Computed values

PET-OMAD-S (machine-learned potential) predicts that LiAgSb2 (P4/nmm) has a cell volume per atom of 21.2 Å³ per atom.
PBE+D3(BJ) gives a 2D slab of Ga₅InTe₆ (Cm) (thickness 1 layer) a cleaving energy of 0.31 J m-2.